First-principles data

When cubic SrPtSi in P213, no. 198 is calculated with PBEsol with spin–orbit coupling, the λ is 0.17, the relative contribution of the three lowest phonon branches to λ is 18 %, the superconducting T_c is 0.00 K, the anisotropic T_c is 0.00 K, the Sommerfeld constant γ including the electron-phonon factor (1 + λ) is 1.5 mJ/(K² mol of formula units) and the density of states at the Fermi level for both spins is 0.19 per eV per atom.

We ran r2SCAN on Fe2SnSb2 in C2/c and found that its magnitude of C_Q(Sb) is 298 MHz and its highest nuclear quadrupole resonance frequency of antimony is 88.6 MHz.